Calculated properties

[OFR2] cubic Mn2OsSi (space group F-43m) (remark: not the ground state): total spin moment per formula unit = 2.01 μB
[r²SCAN+rVV10] trigonal Li5Al6H4 (space group P-3m1): magnetic moment = 0.00 μB per formula unit
[DFT-r2SCAN] rhombohedral Cs6TlPb8 (space group R-3): magnetic moment = 0.00 μB per formula unit
[DFT-r2SCAN] trigonal Ta2CrSi2C5 (space group P3m1) (remark: another spin order may be lower): net moment = 1.72 μB/formula unit
[DFT-PBEsol] trigonal Ta3NbCr2N6 (space group P3) (remark: another spin order may be lower): total spin moment per formula unit = 2.21 μB
[PBEsol+SOC] rhombohedral Pb2CoTeO6 (space group R-3) (remark: other calculations of this phase find no net moment): net magnetic moment = 3.00 μB per formula unit
[DFT-r2SCAN] tetragonal NaGaGeO4 (space group I-4): net moment per formula unit = 0.00 μB
[DFT-r2SCAN] hexagonal Mg4ZrS5 (space group P63/mmc): total spin moment = 0.00 μB/formula unit
[HSEsol] monoclinic Be8Si8Sb15N (space group C2): total moment μ_tot = 0.00 μB per formula unit
[DFT-HSE06] tetragonal SrCoZnP (space group P4/nmm): magnetic moment per formula unit = 0.53 μB
[DFT-r2SCAN] hexagonal TlNiCl3 (space group P63/mmc): net magnetic moment = 0.00 μB per formula unit
[r²SCAN+rVV10] rhombohedral TlPt2O3 (space group R-3m): total magnetization per formula unit = 0.00 μ_B
[rev-vdW-DF2] orthorhombic TaNbCo6Al4 (space group Pmm2) (remark: another spin order may be lower): magnetic moment = 3.41 μB/formula unit
[DFT-r2SCAN] monoclinic Na3TiCo2O6 (space group C2/m) (remark: another spin order may be lower): magnetic moment = 7.00 μB/formula unit
[DFT-r2SCAN] B19 TiPd (space group Pmma) (remark: the magnetic order is undecided): total spin moment = 0.00 μB/formula unit
[DFT-PBEsol] cubic Mn3InN (space group Pm-3m): magnetic moment per formula unit = 3.18 μB